Computed values

We ran r²SCAN+rVV10 on Y$_2$C$_2$Te [C2/m, #12] and found that its density is 5.55 g/cm³, its energy above competing phases is 20 meV/atom, its cohesive energy is 6.28 eV/atom and its states at Fermi level is 0.35 per eV per atom.
We ran r²SCAN+U on layered perovskite Ti$_2$Nd$_2$O$_7$ and found that its density is 6.03 g/cm³ and its energy above competing phases is -31 meV/atom. Experiment gives Ti2Nd2O7 (P21/m) a density of 5850 kg/m³.
We ran r2SCAN meta-GGA on Li2YSc6ZrV2N11 [Pm] and found that its density is 4.77 g/cm³, its energy above competing phases is 86 meV/atom, its cohesive energy is 6.07 eV/atom and its states at Fermi level is 0.16 per eV per atom.
We ran r2SCAN meta-GGA on Zn$_2$BaO$_3$ [Immm, #71] and found that its density is 6.57 g/cm³, its energy above competing phases is 23 meV/atom and its cohesive energy is 4.26 eV/atom.
We ran r²SCAN+rVV10 on Si-B-O-N glass (cation ratio Si:B = 84:16, N/(N+O) = 0.21) (remark: a learned potential made the glass) and found that its density is 2.285 g/cm³, its Young's modulus is 80.578 GPa, its mean coordination of the cations is 3.781, its mean bond length is 1.622 Å and its formation energy is -2.416 eV/atom.
When Li$_{24}$Zr$_6$O$_{29}$ [P1, #1] is calculated with r²SCAN+rVV10, the density is 3.52 g/cm³, the energy above competing phases is 37 meV/atom and the cohesive energy is 5.08 eV/atom.
When BaSnO3 [R-3] is calculated with r2SCAN meta-GGA, the density is 6.24 g/cm³, the energy above competing phases is 113 meV/atom and the cohesive energy is 5.11 eV/atom. As measured, BaSnO3 (Pm-3m) has a density of 7.24 g/cm³.
We ran r2SCAN meta-GGA on AuCu$_2$Pd [Fm-3m, #225] (remark: elastically unstable) and found that its density is 13 g/cm³.
We ran r²SCAN+rVV10 on Bi$_8$Se [P2$_1$/m, #11] and found that its density is 9.36 g/cm³, its cohesive energy is 2.60 eV/atom and its states at Fermi level is 0.156 per eV per atom.
When AlGaInP$_2$As [Cm, #8] is calculated with r2SCAN meta-GGA, the density is 4.215 g/cm³, the mean distance to the nearest neighbour is 2.413 Å, the lattice constant a is 20.81 Å, the lattice constant b is 4.017 Å, the lattice constant c is 6.956 Å and the β of the conventional cell is 109.2 °.
We ran DFT (PBEsol) on Ru$_4$Fe$_3$Sc$_8$ [Pm-3m, #221] and found that its density is 6.30 g/cm³, its energy above competing phases is 149 meV/atom and its states at Fermi level is 1.12 per eV per atom.
When AlSnF7 [P3121] is calculated with r2SCAN meta-GGA, the density is 3.76 g/cm³, the energy above competing phases is 31 meV/atom and the cohesive energy is 4.59 eV/atom.